First-principles data

With DFT-PBE, we obtain for Ca2(BH4)3H in Pm, no. 6 a magnetic moment of 0.00 μB per formula unit. With DFT (r2SCAN), we obtain for Ta2Co3P in P63/mmc, no. 194 a magnetic moment per formula unit of 0.8 μB. Calculations on LiPt7 in Fm-3m, no. 225 with DFT (r2SCAN) yield a net magnetisation of 0.00 μB per formula unit. With DFT (r2SCAN), we obtain for CrLi8 in I4/mmm, no. 139 (remark: another spin order may be lower) a magnetic moment of 4.84 μB per formula unit. Calculations on Mn2Th3Ge2O4 in I4/mmm, no. 139 with DFT (r2SCAN) yield a magnetic moment per formula unit of 0.00 μB. Calculations on CrSeI in P21/m, no. 11 with DFT (LDA) (remark: another spin order may be lower) yield a total magnetic moment per formula unit of 3.0 μB. With hybrid DFT (HSE06), we obtain for Cu2GaMnSe4 in I-42m a magnetic moment of 4.0 μB per formula unit. With DFT (r2SCAN), we obtain for Ba8SrB6N12 in Pm-3m a net magnetisation per formula unit of 0.00 Bohr magnetons. With hybrid DFT (HSE06), we obtain for MnTe2 in Fd-3m, no. 227 a magnetic moment of 3.07 μB/formula unit. With EV93, we obtain for Sr3CoPtO6 in R-3c, no. 167 (remark: another spin order may be lower) a magnetic moment per formula unit of 3.00 μB. With r²SCAN+SOC, we obtain for Fe5Si in P-3m1, no. 164 a net moment per formula unit of 11.55 μB. With DFT (r2SCAN), we obtain for Mg2Al4ZrSiN8 in Pm, no. 6 a total spin moment of 0.00 μB/formula unit. With HSE06+D3, we obtain for alpha-NiS (remark: D3 may have made this false; in its own antiferromagnetic order) a total magnetic moment of 0.00 μB/formula unit. Calculations on Co7Sn in Fm-3m, no. 225 with DFT-PBEsol (remark: another spin order may be lower) yield a magnetic moment of 9.82 μB/formula unit. Calculations on Hg2SeS in I-42d, no. 122 with r²SCAN+rVV10 yield a total spin moment of 0.00 μB per formula unit. Calculations on Fe5PtNi6 in Immm, no. 71 with LDA (VWN) (remark: another spin order may be lower) yield a net magnetisation of 17.03 μB per formula unit. With HSE06+D3, we obtain for Li2EuGeS4 in I-42m (remark: in its own antiferromagnetic order) a magnetic moment of 0.00 μB/formula unit. Calculations on FeSb in P63/mmc, no. 194 with DFT-PBE (remark: not the ground state) yield a total spin moment of 1.27 μB per formula unit. With DFT (r2SCAN), we obtain for Ca2PtO4 in P-62m, no. 189 a total spin moment of 0.00 μB/formula unit. With r²SCAN+rVV10, we obtain for AgF2 in Pbcn, no. 60 a net moment of 0.00 μB/formula unit. With DFT-PBE, we obtain for HoVB4 in P6/mmm, no. 191 (remark: 4f moments left out) a net moment of 0.00 μB/formula unit. Calculations on PbTi3O7 in P21/m with DFT (r2SCAN) yield a total spin moment per formula unit of 0.00 μB. Calculations on Ba3Zr2O6 in I4/mmm, no. 139 with DFT (r2SCAN) yield a magnetic moment per formula unit of 0.00 μB. Calculations on Cu3GaS4 in I-42m, no. 121 with hybrid DFT (HSE06) yield a total spin moment of 1.5 μB/formula unit.